Calculated properties

crystal  space group  functional  remark  E_mix (ref. BaS and BaSe, both Fm-3m) [meV per atom]
ordered BaSe₀.₅S₀.₅  P4/mmm  PW91  doubtful: it includes the strain energy of another functional's geometry  12.22